Computed values

Task: estimate the HISS result for TiTaCu [P4/nmm] (at 9 GPa).
Answer: min. optical phonon freq. at Γ (imag. as negative) 101.4 cm^-1